Computed values

FeNi3Na4O8 (space group R-3m) by r²SCAN+U (remark: the magnetic order is undecided) -> magnetic moment per formula unit 8.0 μB